Q: What does DFT-r2SCAN give for BS in C2/m?
A: The unit cell volume is 1438 Å³ and the number of atoms in the cell is 104.